| compound | symmetry | system | functional | result |
|---|---|---|---|---|
| GaSr2SbP | P21/m, #11 | - | r2SCAN+rVV10 | L* (CIELAB colour) 62; color coordinate a* 1; b* coordinate in CIELAB colour space -4; colour coordinate C* (CIELAB) 4 |
| AlInPd2Ba | P4/nmm, #129 | - | r²SCAN | volume 22.9 Å3/atom |
| La4P2Te | R-3m, #166 | - | r2SCAN+rVV10 | density of states at the Fermi level 0.46 per eV per atom |
| Rh3La2Si5 | Ibam, #72 | - | r²SCAN | imaginary dielectric function ε2 (interband only) at 0.5 eV 64; imaginary dielectric function ε2 (interband only) at 0.75 eV 43; imaginary dielectric function ε2 (interband only) at 1 eV 30; imaginary dielectric function ε2 (interband only) at 1.25 eV 23; imaginary dielectric function ε2 (interband only) at 1.5 eV 17; imaginary dielectric function ε2 (interband only) at 2 eV 13 |
| CdAgNaF4 | Imma, #74 | - | r²SCAN | effective mass of holes in the a direction 10 m_0; effective hole mass parallel to b 16 m_0; hole effective mass along the c axis 18 m_0 |
| Hf3TiC2N2 | Pmm2 | on the lattice of Hf3ZrC2N2 | BEEF-vdW | density of states within about 0.2 eV of the Fermi energy 0.247 states/eV per atom |
| PbAg2P2O7 | P-1, #2 | - | r²SCAN | bulk modulus B0 36 GPa |
| CuAgP2O6 | C2/c, #15 | - | r²SCAN | zz component of the Ag electric-field-gradient tensor in its principal axis system -9.86 ×10²¹ V/m²; electric field gradient asymmetry η at the silver nucleus 0.53; zz component of the Cu electric-field-gradient tensor in its principal axis system -7.36 ×10²¹ V/m²; electric field gradient asymmetry η at the copper nucleus 0.25; magnitude of CQ(Cu) 39.1 MHz; highest zero-field quadrupole resonance frequency of the Cu nuclei 19.8 MHz |
| CuLaP | P63/mmc, #194 | lattice fixed to that of LaPdP | WC | density of states within about 0.2 eV of the Fermi energy 0.881 states/eV per atom |
| C15 Co2Zr | - | [001] axis strained uniaxially by -0.8% | GGA-PBEsol | density of states within about 0.2 eV of the Fermi energy 1.229 states/eV per atom; Drude plasma energy ħω_p averaged over directions 3.887 eV; bare in-plane plasma frequency ωp,ab 3.889 eV; bare c-axis plasma frequency ωp,c 3.883 eV; orientationally averaged ρλ figure of merit 8.295 10⁻¹⁶ Ω m²; product of resistivity and electron mean free path in the ab plane 8.279 10⁻¹⁶ Ω m² |
| BaNpTiO6 | P-31c | - | r2SCAN+U | energy above the ground-state hull 49 meV atom⁻¹; mass per unit volume 5.92 g cm⁻³ |
| C3H5ClN2O | P21/c, #14 | - | HSE | computed electronic band gap 5.67 eV |